Simulation summary

* manganese telluride (MnTe) in Cmc2_1, +2.4% [100] uniaxial strain, lateral dimensions fixed: PBEsol+SOC magnetic moment 0.00 μB per atom
* Lu3Zr in Pm-3m, on the lattice of Sc3Zr: rSCAN density of states within about 0.2 eV of the Fermi level 1.154 states/eV per atom, mean Fermi velocity 2.900 10⁵ m/s
* AgI in P63mc: r2SCAN+rVV10 electrons per atom (filled shells, Ag 4d) 9.9, band centre from the valence band top (filled shells, Ag 4d) -3.23 eV, electrons per atom (filled shells, I 5p) 5.4, band centre from the valence band top (filled shells, I 5p) -2.25 eV
* Sc2Pt2Ga3Al in Cm, (010) surface plane, 6.3 Å thick film: PBEsol density of states within about 0.2 eV of the Fermi level 0.722 states/eV per atom
* Mg4NiRh in P2/m: LDA volume 16.1 Å³ per atom
* AgAm2Cl8 in C2/m: r2SCAN+rVV10 sizes of spin moments (with spin-orbit coupling, Ag) 0.29 μB, sizes of spin moments (with spin-orbit coupling, Am) 5.50 μB, net spin moment (with spin-orbit coupling) 10.66 μB per formula unit
* BaCuAs in P6_3/mmc: r2SCAN+rVV10 nearest neighbours (Cu–As) 2.49 Å, nearest neighbours (Ba–Cu) 3.39 Å
* SnSeS in P63mc, 119Sn Mössbauer spectrum: r2SCAN+rVV10 isomer shift against CaSnO3 or SnO2 (Sn) 1.23 mm/s, quadrupole splitting (Sn) -0.05 mm/s, field gradient Vzz (Sn) 0.62 ×10²¹ V/m², field gradient's asymmetry (Sn) 0.00
* ScZr2Te4 in C2/m: r2SCAN+rVV10 electrons per atom (filled shells, Sc 3d) 1.8, band centre from the Fermi level (filled shells, Sc 3d) -2.74 eV, electrons per atom (filled shells, Zr 4d) 3.1, band centre from the Fermi level (filled shells, Zr 4d) -2.44 eV, electrons per atom (filled shells, Te 5s) 1.7, band centre from the Fermi level (filled shells, Te 5s) -11.85 eV
* non-crystalline Sc2O3, scandium-site aluminum (Al_Sc), mean value for the sites sampled: HSE06 (remark: this method failed its lab check; a learned potential made the glass; the carrier often lies away from the defect) transition level above valence band (+1/0) 0.97 eV, transition level below conduction band (+1/0) 4.51 eV, transition level above valence band (0/-1) 5.04 eV, transition level below conduction band (0/-1) 0.44 eV
* Sr3Pt2In3 in C2/m: r²SCAN formation energy -0.74 eV per atom
* CuAlGeSe4 in I-4: HSE06 with spin–orbit coupling undoped carriers of each sign (900 K) 6.9e+14 per cm³
* NiSn(BO3)2 in R-3, evaluated at temperature T = 300 K: r2SCAN+U lattice thermal conductivity within one 100 nm grain (a) 10 W/(m K), lattice thermal conductivity within one 100 nm grain (b) 10 W/(m K), lattice thermal conductivity within one 100 nm grain (c) 7.5 W/(m K)
* Sc5Ni4Ge6 in Immm: r²SCAN field gradient Vzz (Ni) 3.53 ×10²¹ V/m², field gradient's asymmetry (Ni) 0.30, quadrupole coupling size (Ni) 13.8 MHz, highest NQR line (Ni) 7.02 MHz
* Lu5YO9 in P31m: PBEsol lowest optical phonon at the zone centre (negative if imaginary) 76.13 cm⁻¹, mean electronic relative permittivity 4.609, mean lattice thermal conductivity at 300 K 3.103 W/(m K), lattice thermal conductivity across the c axis at 300 K 3.296 W/(m K), lattice thermal conductivity along the c axis at 300 K 2.718 W/(m K), mean lattice thermal conductivity at 300 K with a single isotope of each element 3.105 W/(m K)
* CaSc2S4 in Pnma, free holes: HSE06 with spin–orbit coupling Seebeck coefficient at 300 K (doping 1e+18 per cm³) 494 μV/K, Seebeck coefficient at 300 K (doping 1e+19 per cm³) 297 μV/K, Seebeck coefficient at 300 K (doping 1e+20 per cm³) 118 μV/K, Seebeck coefficient at 300 K (doping 1e+21 per cm³) 41 μV/K
* rhombohedral MgCN2(01-12)/tetragonal SnO(001) heterojunction: r2SCAN+rVV10 with HSE06 band edges valence offset (film less substrate) -1.65 eV, conduction offset (film less substrate) 3.14 eV
* Mg11Mn2O13 in Immm: r2SCAN+U bulk over shear modulus 1.38, longitudinal sound speed 9.13 km/s, transverse sound speed 5.55 km/s, mean sound speed 6.13 km/s, Debye temperature 859 K, minimum lattice thermal conductivity 2.5 W/(m K)
* Nb5WOs2 in P-4m2, (110) surface plane: r²SCAN work function 4.00 eV
* C14H16N2O2 in C2/c: r2SCAN+rVV10 volume 8.7 Å³ per atom
* Al8C3N4 in R-3m: r²SCAN states at the Fermi level per eV per atom of its element (Al 3p) 0.035, states at the Fermi level per eV per atom of its element (C 2p) 0.28, states at the Fermi level per eV per atom of its element (N 2p) 0.010
* plutonium pentafluoride (PuF5) in I4/m: r2SCAN+rVV10 rms displacement at 298 K (Pu, c) 0.082 Å, rms displacement at 298 K (Pu, perpendicular to c) 0.134 Å, rms displacement at 298 K (F, c) 0.153 Å, rms displacement at 298 K (F, perpendicular to c) 0.164 Å
* CdAsSe2Cl in C2/m: HSE06 calculated band gap 1.54 eV
* RbLiHfS3 in Cmcm, hafnium-site niobium (Nb_Hf): r2SCAN with HSE06 band edges zero phonon line (hole capture at charge 0) 1.43 eV, relaxation energy (hole capture at charge 0) 0.57 eV, mean phonon energy (hole capture at charge 0) 34 meV, lower bound on the Huang Rhys factor (hole capture at charge 0) 16.7, classical barrier to nonradiative capture (hole capture at charge 0) 0.33 eV, emission peak if radiative (hole capture at charge 0) 0.87 eV